With r2SCAN, we obtain for Al₄Ru₅Zr (P4/mmm, tetragonal) an electrons per atom (filled shells, Zr 4d) of 2.9, a band centre from the Fermi level (filled shells, Zr 4d) of -2.68 eV, an electrons per atom (filled shells, Ru 4d) of 7.5, a band centre from the Fermi level (filled shells, Ru 4d) of -2.11 eV, an electrons per atom (filled shells, Al 3p) of 2.0 and a band centre from the Fermi level (filled shells, Al 3p) of -3.57 eV.

With r²SCAN+U, we obtain for NiCr₃S₆O₂₄ (R3, rhombohedral) an electrons per atom (filled shells, O 2p) of 4.9 and a band centre from the valence band top (filled shells, O 2p) of -3.49 eV.

With r2SCAN, we obtain for MoRbO₂F₃ (Imma, orthorhombic) an electrons per atom (filled shells, Rb 4p) of 6.0, a band centre from the valence band top (filled shells, Rb 4p) of -7.93 eV, an electrons per atom (filled shells, Mo 4d) of 3.3, a band centre from the valence band top (filled shells, Mo 4d) of -3.91 eV, an electrons per atom (filled shells, O 2p) of 4.6 and a band centre from the valence band top (filled shells, O 2p) of -1.75 eV.

With r2SCAN, we obtain for Fe2TiGa (P4/mmm) an electrons per atom (filled shells, Fe 3d) of 6.8, a band centre from the Fermi level (filled shells, Fe 3d) of -2.37 eV, an electrons per atom (filled shells, Ti 3d) of 3.0, a band centre from the Fermi level (filled shells, Ti 3d) of -1.95 eV, an electrons per atom (filled shells, Ga 4s) of 1.2 and a band centre from the Fermi level (filled shells, Ga 4s) of -7.38 eV.

With r²SCAN+rVV10, we obtain for C₄H₈MoNO₃S₂ (P2₁, monoclinic) an electrons per atom (filled shells, N 2p) of 3.9, a band centre from the valence band top (filled shells, N 2p) of -6.03 eV, an electrons per atom (filled shells, H 1s) of 0.6, a band centre from the valence band top (filled shells, H 1s) of -5.84 eV, an electrons per atom (filled shells, Mo 4d) of 4.4 and a band centre from the valence band top (filled shells, Mo 4d) of -3.11 eV.

Calculations on Cu₆RhLi (P6̄m2, hexagonal) with r2SCAN yield an electrons per atom (filled shells, Rh 4d) of 8.6, a band centre from the Fermi level (filled shells, Rh 4d) of -2.41 eV, an electrons per atom (filled shells, Cu 3d) of 9.8 and a band centre from the Fermi level (filled shells, Cu 3d) of -2.83 eV.

Calculations on BaNb2As2 (I4/mmm) with r2SCAN yield an electrons per atom (filled shells, Ba 5p) of 6.0, a band centre from the Fermi level (filled shells, Ba 5p) of -13.84 eV, an electrons per atom (filled shells, Nb 4d) of 4.3, a band centre from the Fermi level (filled shells, Nb 4d) of -2.06 eV, an electrons per atom (filled shells, As 4s) of 1.6 and a band centre from the Fermi level (filled shells, As 4s) of -11.02 eV.

With r2SCAN, we obtain for La4Ir4Ge3 (C2/c) an electrons per atom (filled shells, La 5d) of 2.1, a band centre from the Fermi level (filled shells, La 5d) of -2.86 eV, an electrons per atom (filled shells, La 4f) of 0.2, a band centre from the Fermi level (filled shells, La 4f) of -2.11 eV, an electrons per atom (filled shells, Ir 5d) of 8.0 and a band centre from the Fermi level (filled shells, Ir 5d) of -2.81 eV.

With r2SCAN, we obtain for Al₂FeTi₂ (I4₁/amd, tetragonal) an electrons per atom (filled shells, Ti 3d) of 2.9, a band centre from the Fermi level (filled shells, Ti 3d) of -1.64 eV, an electrons per atom (filled shells, Fe 3d) of 7.0, a band centre from the Fermi level (filled shells, Fe 3d) of -1.65 eV, an electrons per atom (filled shells, Al 3p) of 2.5 and a band centre from the Fermi level (filled shells, Al 3p) of -2.63 eV.

Calculations on C₆H₆CeNO₈S (P1̄, triclinic) with r²SCAN+rVV10 yield an electrons per atom (filled shells, S 3p) of 1.2 and a band centre from the valence band top (filled shells, S 3p) of -9.13 eV.

With r2SCAN, we obtain for PuAu2Zn (R-3m) an electrons per atom (filled shells, Pu 6d) of 3.0, a band centre from the Fermi level (filled shells, Pu 6d) of -3.18 eV, an electrons per atom (filled shells, Pu 5f) of 5.4, a band centre from the Fermi level (filled shells, Pu 5f) of -1.17 eV, an electrons per atom (filled shells, Au 5d) of 9.6 and a band centre from the Fermi level (filled shells, Au 5d) of -4.84 eV.

Calculations on Rh₂YLaGe₄ (Immm, orthorhombic) with r2SCAN yield an electrons per atom (filled shells, Rh 4d) of 8.3, a band centre from the Fermi level (filled shells, Rh 4d) of -2.77 eV, an electrons per atom (filled shells, Ge 4s) of 1.4, a band centre from the Fermi level (filled shells, Ge 4s) of -8.67 eV, an electrons per atom (filled shells, Ge 4p) of 2.7 and a band centre from the Fermi level (filled shells, Ge 4p) of -2.95 eV.

With r2SCAN, we obtain for Pt₃Co₂La₈ (C2/m, monoclinic) an electrons per atom (filled shells, Pt 5d) of 8.9 and a band centre from the Fermi level (filled shells, Pt 5d) of -3.81 eV.

Calculations on Sn₃Pt₄ScLa₂ (P4̄m2, tetragonal) with r2SCAN yield an electrons per atom (filled shells, Pt 5d) of 9.0, a band centre from the Fermi level (filled shells, Pt 5d) of -3.53 eV, an electrons per atom (filled shells, Sn 5s) of 1.4, a band centre from the Fermi level (filled shells, Sn 5s) of -8.05 eV, an electrons per atom (filled shells, Sn 5p) of 2.9 and a band centre from the Fermi level (filled shells, Sn 5p) of -3.27 eV.

With r2SCAN, we obtain for Ti₂Se₃ (P2₁/m, monoclinic) an electrons per atom (filled shells, Ti 3d) of 2.8, a band centre from the Fermi level (filled shells, Ti 3d) of -2.51 eV, an electrons per atom (filled shells, Se 4p) of 4.6 and a band centre from the Fermi level (filled shells, Se 4p) of -3.62 eV.

Calculations on Bi4Ir6O19 (I23) with r2SCAN yield an electrons per atom (filled shells, Bi 6s) of 1.8, a band centre from the Fermi level (filled shells, Bi 6s) of -10.01 eV, an electrons per atom (filled shells, Bi 6p) of 1.2, a band centre from the Fermi level (filled shells, Bi 6p) of -4.82 eV, an electrons per atom (filled shells, Ir 5d) of 6.6 and a band centre from the Fermi level (filled shells, Ir 5d) of -4.17 eV.

Calculations on Rh₆CaSiAs₃ (P6̄m2, hexagonal) with r2SCAN yield an electrons per atom (filled shells, Rh 4d) of 8.3, a band centre from the Fermi level (filled shells, Rh 4d) of -2.98 eV, an electrons per atom (filled shells, Si 3p) of 2.7, a band centre from the Fermi level (filled shells, Si 3p) of -4.81 eV, an electrons per atom (filled shells, As 4s) of 1.6 and a band centre from the Fermi level (filled shells, As 4s) of -12.28 eV.

Calculations on Co₂CeCs₂O₆ (R3̄m, rhombohedral) with r²SCAN+U yield an electrons per atom (filled shells, Cs 5p) of 5.9, a band centre from the valence band top (filled shells, Cs 5p) of -6.89 eV, an electrons per atom (filled shells, Ce 5d) of 1.5, a band centre from the valence band top (filled shells, Ce 5d) of -2.84 eV, an electrons per atom (filled shells, Ce 4f) of 0.9 and a band centre from the valence band top (filled shells, Ce 4f) of -1.39 eV.

With r²SCAN+U+rVV10, we obtain for FeRu2(CO)6Cl6·3H2O (P-1) an electrons per atom (filled shells, C 2p) of 2.0, a band centre from the valence band top (filled shells, C 2p) of -6.88 eV, an electrons per atom (filled shells, O 2p) of 4.6, a band centre from the valence band top (filled shells, O 2p) of -6.34 eV, an electrons per atom (filled shells, Cl 3p) of 5.5 and a band centre from the valence band top (filled shells, Cl 3p) of -2.56 eV.

Calculations on Pu₃ZnK₂O₁₂ (P1̄, triclinic) with r²SCAN+U yield an electrons per atom (filled shells, K 3p) of 6.0, a band centre from the valence band top (filled shells, K 3p) of -12.58 eV, an electrons per atom (filled shells, Zn 3d) of 9.9, a band centre from the valence band top (filled shells, Zn 3d) of -4.92 eV, an electrons per atom (filled shells, Pu 6d) of 1.6 and a band centre from the valence band top (filled shells, Pu 6d) of -3.58 eV.

Calculations on In₇AuBa₂ (P4mm, tetragonal) with r2SCAN yield an electrons per atom (filled shells, In 5p) of 2.3 and a band centre from the Fermi level (filled shells, In 5p) of -2.80 eV.

With r2SCAN, we obtain for Au₂BaGe₂ (P4/nmm, tetragonal) an electrons per atom (filled shells, Ba 5p) of 6.0, a band centre from the Fermi level (filled shells, Ba 5p) of -13.39 eV, an electrons per atom (filled shells, Au 5d) of 9.6, a band centre from the Fermi level (filled shells, Au 5d) of -4.90 eV, an electrons per atom (filled shells, Ge 4s) of 1.7 and a band centre from the Fermi level (filled shells, Ge 4s) of -8.29 eV.

Calculations on YCu3P2 (C2/m) with r2SCAN yield an electrons per atom (filled shells, Y 4d) of 2.1, a band centre from the Fermi level (filled shells, Y 4d) of -3.47 eV, an electrons per atom (filled shells, Cu 3d) of 9.7, a band centre from the Fermi level (filled shells, Cu 3d) of -3.58 eV, an electrons per atom (filled shells, P 3p) of 4.2 and a band centre from the Fermi level (filled shells, P 3p) of -4.07 eV.

With r²SCAN+rVV10, we obtain for C14H10N2O5Zn (P2/c) an electrons per atom (filled shells, C 2p) of 2.6, a band centre from the valence band top (filled shells, C 2p) of -5.02 eV, an electrons per atom (filled shells, O 2p) of 4.9 and a band centre from the valence band top (filled shells, O 2p) of -4.20 eV.

With r2SCAN, we obtain for Mn₂Hf₂Si₂C (C2/m, monoclinic) an electrons per atom (filled shells, C 2p) of 3.3 and a band centre from the Fermi level (filled shells, C 2p) of -4.36 eV.

With r²SCAN+rVV10, we obtain for C₁₄H₁₂Br₂CoO₆ (C2/c, monoclinic) an electrons per atom (filled shells, Co 3d) of 7.2, a band centre from the valence band top (filled shells, Co 3d) of -1.89 eV, an electrons per atom (filled shells, H 1s) of 0.6, a band centre from the valence band top (filled shells, H 1s) of -7.24 eV, an electrons per atom (filled shells, C 2p) of 2.5 and a band centre from the valence band top (filled shells, C 2p) of -5.96 eV.

With r2SCAN, we obtain for NiCo₇Fe₂ (C2/m, monoclinic) an electrons per atom (filled shells, Fe 3d) of 6.7, a band centre from the Fermi level (filled shells, Fe 3d) of -2.99 eV, an electrons per atom (filled shells, Co 3d) of 7.8, a band centre from the Fermi level (filled shells, Co 3d) of -2.90 eV, an electrons per atom (filled shells, Ni 3d) of 8.8 and a band centre from the Fermi level (filled shells, Ni 3d) of -2.58 eV.

Calculations on C2H4N4O3S (P21/c) with r²SCAN+rVV10 yield an electrons per atom (filled shells, N 2p) of 3.2, a band centre from the valence band top (filled shells, N 2p) of -5.91 eV, an electrons per atom (filled shells, S 3p) of 3.8 and a band centre from the valence band top (filled shells, S 3p) of -3.68 eV.

Calculations on Zn₂ScSr (P4/mmm, tetragonal) with r2SCAN yield an electrons per atom (filled shells, Sc 3d) of 2.2, a band centre from the Fermi level (filled shells, Sc 3d) of -1.39 eV, an electrons per atom (filled shells, Zn 3d) of 10 and a band centre from the Fermi level (filled shells, Zn 3d) of -7.18 eV.

Calculations on Cu4GaP10 (R3m) with r2SCAN yield an electrons per atom (filled shells, Cu 3d) of 9.7, a band centre from the Fermi level (filled shells, Cu 3d) of -2.72 eV, an electrons per atom (filled shells, Ga 4s) of 1.3, a band centre from the Fermi level (filled shells, Ga 4s) of -6.02 eV, an electrons per atom (filled shells, Ga 4p) of 2.1 and a band centre from the Fermi level (filled shells, Ga 4p) of -3.55 eV.

Calculations on C₁₄H₁₈CuN₄O₁₄ (P1̄, triclinic) with r²SCAN+rVV10 yield an electrons per atom (filled shells, N 2p) of 2.7, a band centre from the valence band top (filled shells, N 2p) of -6.61 eV, an electrons per atom (filled shells, H 1s) of 0.5, a band centre from the valence band top (filled shells, H 1s) of -6.77 eV, an electrons per atom (filled shells, Cu 3d) of 9.2 and a band centre from the valence band top (filled shells, Cu 3d) of -2.17 eV.

With r2SCAN, we obtain for URu2Zn (P4/mmm) an electrons per atom (filled shells, Zn 3d) of 9.9 and a band centre from the Fermi level (filled shells, Zn 3d) of -7.56 eV.